PBEsol gives Bi2 O6 Ti1 Zn1 in R3 a static dielectric constant of 39.6. PBEsol predicts that Ag3 Ni2 Zr1 in P6/mmm has a density of states within about 0.2 eV of the Fermi level of 0.658 states/eV per atom, a shear modulus (Hill average) of 52.76 GPa, a Young's modulus (Hill average) of 141.1 GPa, an elastic constant C11 of 231.8 GPa, an elastic constant C12 of 127.0 GPa and an elastic constant C13 of 89.01 GPa. r2SCAN predicts that Ge1 Sc4 Te3 in I4/mmm (remark: metallic, and in good metals electrons carry most of the heat) has a bulk over shear modulus of 1.64, a longitudinal sound speed of 4.78 km/s, a transverse sound speed of 2.78 km/s, a mean sound speed of 3.08 km/s, a Debye temperature of 316 K and a minimum lattice thermal conductivity of 0.68 W/(m K). r²SCAN+rVV10 predicts that Y2MgTe4 in Fd-3m has a highest phonon frequency of 256 cm-1, a highest longitudinal phonon frequency at gamma of 256 cm-1, a mean phonon frequency of 123 cm-1, a Debye temperature of the mean phonon frequency of 236 K, a widest phonon gap of 25 cm-1 and a zero point energy of 22.9 meV/atom. r2SCAN predicts that Al3 Mo12 Ni1 in Pmmm has an interband ε2 (3 eV) of 25 and an interband ε2 (5 eV) of 14. r2SCAN predicts that HfV4Mn5 in P4/mmm has a mean interband ε2 from 800 to 2500 nm of 31. r2SCAN gives Pd2 Sn2 Ti1 Zr1 in Pm a gap slope with pressure of 5.5 meV/GPa, a calculated gap slope with log volume of -0.72 eV, a calculated least direct gap slope with log volume of -0.67 eV and a hydrostatic bulk modulus of 130 GPa. r²SCAN+U predicts that Cr3 O8 Zn3 in R3̄m has a shear modulus of 71.9 GPa, a Young's modulus of 192 GPa, a Poisson ratio of 0.33, a density of 5.50 g/cm³, a hydrostatic bulk modulus of 192 GPa and a universal anisotropy index of 0.67.